Calculations on CaMn3Cl8 [R-3m] with r²SCAN+U+rVV10 yield a c_v at 298 K of 0.576 J/(g K).